First-principles data

- In5P3As2 (C2): GGA-PBEsol volume of the unit cell 529.0 Å³, number of atoms in the cell 20
- Ti₂Co₃Si (P6₃/mmc): MACE-MPA-0 (machine-learned potential) unit cell volume (12 atoms) 147.2 Å³
- TaNb₂HfN₄ (Pmm2): PET-OMAD-S (machine-learned potential) unit-cell volume 87.12 Å³, number of formula units Z 1
- MgSnS2 (R-3m): HSE06+D3 cell volume (hexagonal axes) 244.0 Å³, number of formula units Z 3
- C18H14N2S4 (P21/c): r2SCAN+D3(BJ) volume of the conventional unit cell 834.4 Å³, number of formula units Z 2
- GaAlN₂ (P3m1): PET-OMAD-S+D3(BJ) (machine-learned potential) cell volume 42.96 Å³, number of formula units Z 1
- nickel ditelluride (Pa3̄): SCAN volume of the conventional unit cell (12 atoms) 252.5 Å³
- PbGe (P3m1): GGA-PBEsol volume of the unit cell 158.3 Å³, number of atoms in the cell 6
- CaMgIn₂ (Fm3̄m): GGA-PBEsol unit cell volume (16 atoms) 392.0 Å³, volume per atom 24.50 Å³
- PSeCl (P3m1): PBEsol+D3 volume of the conventional unit cell 64.44 Å³, number of atoms in the cell 3
- C40 WAl₂: r²SCAN unit-cell volume 136.7 Å³, number of formula units Z 3
- In (R-3m): r²SCAN unit cell volume (hexagonal axes, 3 atoms) 81.54 Å³, volume per atom 27.18 Å³
- CdB₂PbO₆ (R3̄): HSE conventional cell volume (hexagonal axes) 338.3 Å³, number of formula units Z 3
- KZnAs (P6₃/mmc): r2SCAN+rVV10 unit cell volume (Z = 2) 154.1 Å³
- Mg2CoSi2O7 (P-421m): PBE+U cell volume V (24 atoms) 289.9 Å³
- InGaAlAs₃ (Pm): r²SCAN cell volume 294.8 Å³, number of formula units Z 2
- SnZn₂HgS₄ (P4̄2m): r²SCAN unit cell volume (8 atoms) 193.4 Å³
- Pd₆Sb₂As (P6̄2m): r²SCAN cell volume (Z = 1) 150.1 Å³
- C₃₀H₂₄Mo₄N₆Ni₂O₁₄ (P1̄): r2SCAN+rVV10 cell volume (80 atoms) 828.8 Å³
- MoTiSe₂Te₂ (P3m1): r2SCAN+D3(BJ) volume of the unit cell 142.5 Å³, number of atoms in the cell 6
- MgZn₂S₃ (Cmc2₁): r2SCANh unit-cell volume 494.4 Å³, number of formula units Z 4, volume per atom 20.60 Å³
- Pb4SSeTe2 (Pmm2): DFT-LDA unit cell volume 231.6 Å³, number of formula units Z 1
- lead hafnate (R3̄): r²SCAN volume of the unit cell (hexagonal axes, 30 atoms) 522.6 Å³
- CaSnNb₂O₈ (I4̄m2): HSE volume of the unit cell 325.7 Å³, number of formula units Z 2, volume per atom 13.57 Å³